* RhPt [P3̄m1, no. 164]: PBEsol unit cell volume (4 atoms) 57.48 Å³, volume per atom 14.37 Å³